Simulation summary

LaFeBN [P4/nmm] by r2SCAN + spin-orbit coupling → orbital magnetic moment of lanthanum with spins along c -0.002 μB, orbital magnetic moment of iron with spins along c 0.041 μB, orbital contribution to the Fe magnetic moment with spins oriented along the a axis 0.046 μB